Computed values

compound  space group  system  functional  result  lab value
orthorhombic ZrPtZn  Cmcm, #63  -  r2SCAN meta-GGA  interband ε2 (0.5 eV) 42; interband ε2 (0.75 eV) 34; interband ε2 (1 eV) 30; interband ε2 (1.25 eV) 26; interband ε2 (1.5 eV) 23; interband ε2 (2 eV) 18  -
orthorhombic NaLi2AuO2  Pnnm, #58  -  r2SCAN meta-GGA  volume 12.2 Å³ per atom  -
HfRhGa  P-62m  (11-21) surface, ending in Rh over Ga and, on the other side, ending in 2 Rh over 2 Hf  r2SCAN meta-GGA  mean surface energy 1.73 J/m²; mean tensile surface stress averaged over directions 2.2 N/m  -
Na2HPO4·H2O  P-1  -  r2SCAN meta-GGA  energy above hull 0.0 meV/atom; cohesive energy 4.30 eV/atom; density 2.42 g/cm³  -
monoclinic BiTaF8  P2_1/m, #11  -  r2SCAN+rVV10  electrons per atom (filled shells, F 2p) 5.5; band centre from the valence band top (filled shells, F 2p) -2.84 eV  -
tetragonal Ca12Al14O33  I-4, #82  -  r2SCANh  calculated least direct gap 2.98 eV  Ca12Al14O33 (C12A7 cage structure, I-43d): optical gap = 5.0 eV (approximate value)
orthorhombic CsFeF4  Pmma, #51  -  r2SCAN+U  net moment 0.00 μB per atom  -
GaAl2V3O12  C2  -  r2SCAN, Reuss's bound at 300 K  Reuss bulk modulus at 300 K by r2SCAN 13.9 GPa  -